r2SCAN+rVV10 with HSE06 band edges run on LiCaYBr6 (P-31c), La(Ca) center (remark: further charges may be stable) finished: number of unpaired electrons per defect of charge +1 = 0.00, number of unpaired electrons per defect of charge 0 = 1
r2SCAN+rVV10 run on In2AlSe4 (I-42m) finished: cell volume per atom = 28.3 Å³ per atom
r2SCAN run on Pb2MgUO6 (P2_1/c) finished: elastic shear modulus = 42.3 GPa, Young's modulus = 109 GPa, Poisson's ratio ν = 0.29, ρ = 9.09 g/cc, bulk modulus = 80.5 GPa, universal elastic anisotropy index = 0.86
r2SCAN run on Mg2ZnP2 (P3m1) (remark: signs depend on the cell's orientation) finished: ionic contribution to the Pockels coefficient r22 = -0.53 pm/V, ionic contribution to the Pockels coefficient r33 = 0.47 pm/V, ionic contribution to the Pockels coefficient r51 = -0.43 pm/V, ionic contribution to the Pockels coefficient r13 = 0.19 pm/V
r2SCAN run on ordered La2Ge0.5Si0.5 (Pmmn) finished: net magnetization = 0.00 μ_B/atom
r2SCAN run on LaMg2TaN4 (Pmn2_1) finished: minimum Ta–N interatomic distance = 1.94 Å, minimum Mg–N interatomic distance = 2.08 Å, minimum La–N interatomic distance = 2.38 Å
r2SCAN run on MgSi (Cmcm) finished: C_abs/V of a small sphere in water (400–700 nm) = 7.1 μm²/μm³, C_abs/V of a small sphere in water (700–1350 nm) = 8.2 μm²/μm³
HSE06 + spin-orbit coupling run on MgGe2O5 (C2/c), hole transport finished: maximum power factor divided by relaxation time at 300 K = 15 ×10¹⁰ W/(m K² s), maximum power factor divided by relaxation time at 600 K = 29 ×10¹⁰ W/(m K² s), maximum power factor divided by relaxation time at 900 K = 33 ×10¹⁰ W/(m K² s)
r2SCAN with HSE06 band edges run on film of tantalum trialuminide on Ga2AsSb(110) (remark: this method failed its lab check) finished: Ec − EF at the interface = 0.15 eV, EF − Ev at the interface = 0.26 eV
r2SCAN run on NaAg(CN)2 (C2/c) finished: mean longitudinal optical phonon energy = 26 meV
r2SCAN+rVV10 run on hafnium trisulfide (HfS3) (P2_1/m), at 300 K finished: median phonon group velocity (heat-carrying modes, minimum-κ direction) = 1.6 km/s, median lifetime of the phonons responsible for heat conduction along the hardest heat-flow direction = 94 ps
r2SCAN+rVV10 run on La2GaSb4 (P-4m2) finished: Ga 4p PDOS per atom integrated over occupied states = 2.0, Sb 5s PDOS per atom integrated over occupied states = 1.5, Sb 5s-band center vs. EF (occupied states) = -9.49 eV, Sb 5p PDOS per atom integrated over occupied states = 3.4, Sb 5p-band center vs. EF (occupied states) = -2.82 eV
r2SCAN run on Au4In2AlSn3 (P3m1) (remark: metallic, and in good metals electrons carry most of the heat) finished: Pugh's ductility index (B/G) = 4.14, longitudinal sound velocity vL = 3.22 km/s, transverse sound velocity = 1.38 km/s, mean acoustic wave velocity = 1.55 km/s, Debye characteristic temperature = 163 K, κph,min = 0.41 W m⁻¹ K⁻¹
r2SCAN+rVV10 run on Gd2BiO2(103) [I4/mmm] on top of copper(100) [Fm-3m] finished: ideal work of separation = 1.63 J m-2, minimum interfacial distance = 2.03 Å, contact potential difference V_CPD = -0.841 eV
r2SCAN run on Hf4Ti2In3 (C2/m) finished: worst-axis resistivity scaling figure of merit ρ0 × λ = 31.2 ×10⁻¹⁶ Ω m²
r2SCAN run on Ca2NbIr4Ge3 (P-4m2) finished: mean imaginary dielectric constant ε₂ due to interband transitions at wavelengths of 800 to 2500 nm = 23
HSE06 run on amorphous Nb2O5, Bi on Nb's site, mean over sites (remark: this method failed its lab check; a learned potential made the glass) finished: (0/+) thermodynamic transition level above the valence band edge = 1.79 eV, (0/+) thermodynamic transition level below the conduction band edge = 2.53 eV, (2-/-) thermodynamic transition level above the valence band edge = 1.29 eV, (2-/-) thermodynamic transition level below the conduction band edge = 3.02 eV, (2-/0) thermodynamic transition level above the valence band edge = 1.97 eV, (2-/0) thermodynamic transition level below the conduction band edge = 2.34 eV
r2SCAN+rVV10 run on K2BeTe2 (Ibam) finished: E_hull = 0.0 meV atom⁻¹, E_coh = 3.11 eV/atom, ρ = 3.52 g/cc, spin-orbit-corrected formation energy per atom = -0.959 eV/atom
HSE06 run on tetragonal germanium dioxide, N(O)–N(O) center (remark: shallow levels aren't counted) finished: lowest stable q = -2 e
RPA@r2SCAN run on CaZrRhAl (F-43m) finished: ΔEf = -0.35 eV/atom
r2SCAN run on MgTaIr2 (I4/mmm), (101) surface, ending in Ir over Ta finished: WF = 4.96 eV
rVV10 run on spinel LiTi2O4 (Fd-3m) finished: ΔEf = -3.04 eV/atom
MACE-MPA-0 (machine-learned potential) run on Pb3ZnSeTe3 (Cm) finished: cell volume per atom = 34.6 Å³ per atom
PBEsol run on BeZnTe2 (Pmc2_1) finished: electron effective mass = 0.31 mₑ